Simulation summary

Compound  Symmetry  Method  Onset of direct absorption at 1 per μm [eV]  Calculated onset above band gap [eV]  Onset of direct absorption at 10 per μm [eV]  Direct absorption at 589 nm [per μm]  Efficiency of an ideal solar cell 0.5 μm thick by direct absorption [%]
RbHIF7  No. 2  r2SCAN shifted to the HSE06 gap+SOC  6.14  0.03  6.14  0.00  0.0
Cs2CaH2F2  I4/mmm  r2SCAN shifted to the HSE06 gap  4.62  0.05  5.04  0.00  0.0